{"compound": "Ni6InSb", "space_group": "P-6m2", "system": "neutral In-on-Ni antisite (site 1 of 2), 24-atom cell", "method": "r2SCAN", "avg. 1NN radial relaxation around the defect (+ outward, − inward) [angstrom]": 0.070, "maximum host-atom displacement Δr_max [angstrom]": 0.184}
{"compound": "Ca4AuAg2", "space_group": "R-3m, rhombohedral", "system": "neutral vacant Ca site (VCa) (5-fold site), 28-atom simulation cell", "method": "r2SCAN", "avg. 1NN radial relaxation around the defect (+ outward, − inward) [angstrom]": 0.158, "maximum host-atom displacement Δr_max [angstrom]": 0.286}